formula, space group, method, electronic heat capacity coefficient γ [mJ/(mol K²)]
ordered Ta0.5Nb0.5WC, P3m1, PBEsol+DMFT, 2.424
layered perovskite VSr2O4, -, PBEsol+DMFT, 33.586
CoIr6Ru5, Immm, PBEsol+DMFT, 36.95
IrRhNiAg, Cmm2, PBEsol+DMFT, 23.984